Al1 Cu1 La1 (space group P-62m, #189) by r2SCAN -> product of resistivity and electron mean free path along the least favourable axis 46.0 ×10⁻¹⁶ Ω m²
Ca1 Cl6 Mn2 (space group C2/m, #12) by r²SCAN+U+rVV10 -> electron effective mass along b 0.80 mₑ, effective electron mass at 22° to the [101] direction 4.6 mₑ, effective electron mass at 33° to the [10−1] direction 12 mₑ
C20H20N4O6S2 (space group P-1, #2) by r²SCAN with spin–orbit coupling -> spin splitting of the valence band 0.00 meV, spin-splitting coefficient α_VB 0.00 eV Å, conduction-band spin splitting Δ_c 0.00 meV, conduction-band spin-splitting coefficient α 0.00 eV Å
PdHgIn4 (space group P4/mmm) by LDA -> V/N 22.8 Å^3/atom
Mo1 Sn2 (space group P6222, #180) by r2SCAN (remark: metallic, and in good metals electrons carry most of the heat) -> B/G ratio 1.66, longitudinal wave velocity 5.06 km s⁻¹, transverse sound velocity 2.93 km s⁻¹, average elastic wave velocity v_m 3.25 km s⁻¹, Debye characteristic temperature 352 K, minimum lattice thermal conductivity 0.80 W/m·K
Br1 H2 Sc1 (space group R-3m, #166) by r²SCAN+rVV10 -> formation enthalpy -1.08 eV atom⁻¹
NbNiSn (space group P63/mmc) by r2SCAN -> formation enthalpy -0.17 eV atom⁻¹
La2Rh3Si5 (space group Ibam) by r2SCAN -> EFG tensor eigenvalue V_zz for La 3.40 ×10²¹ V/m², La quadrupolar asymmetry parameter η_Q 0.75, absolute value of eQV_zz/h at the lanthanum nucleus 17.0 MHz, highest-frequency La NQR line 3.42 MHz
In1 Rh2 W1 (space group P4/mmm, #123) by r2SCAN -> In 5p orbital occupancy per atom 2.2, band center ε_5p − E_F of occupied In states -4.31 eV
Co1 O5 Rb6 Zn1 (space group Cm, #8) by HSE06 -> calculated smallest valence-to-conduction band separation at the same k-point 2.51 eV
Bi2 Sb1 Se3 Y6 (space group C2/m, #12) by r²SCAN+rVV10 -> density of states at the Fermi energy including spin-orbit interaction 0.41 per eV per atom
BaCoIrGe2 (space group I-4m2) by r2SCAN -> plasma energy 2.60 eV, root-mean-square Fermi velocity 4.61 ×10⁵ m/s, ρ_0λ product 34.6 ×10⁻¹⁶ Ω m², minimum plasma energy ħω_p 2.38 eV, largest intraband plasma frequency 3.00 eV, product of bulk resistivity and mean free path (ρ_0λ) along the optimal axis 29.1 ×10⁻¹⁶ Ω m²
Cr1 F6 K1 Tl2 (space group Fm-3m, #225) by r²SCAN+U -> effective density of states for holes at room temperature 2.6e+21 per cm³, splitting between the top valence band and the next same-spin band 0.00 eV, energy distance to the opposite-spin VBM 1.59 eV
ordered Ga1.5Al0.5O3 (space group P-1, #2), N-on-O substitution, site 2i at 0.45 0.35 0.94 by HSE06 (remark: further charges may be stable) -> (0/−1) CTL above the VBM 1.77 eV, (0/−1) CTL below the CBM 2.86 eV
Ca2CoTeO6 (space group P21/c), (11-2) surface, ending in 0.5 O (out of 2 O) over half a plane of CoTe, 1.5 O (out of 2 O) and O by r²SCAN+U -> surface formation energy 1.29 J/m^2
NaCl·2H2O (space group P21/c, #14) by r²SCAN+rVV10 -> average Bader volume per Na atom 8.4 Å³, average Bader volume per O atom 19.6 Å³, average Bader volume per H atom 2.3 Å³, average Bader volume per Cl atom 34.0 Å³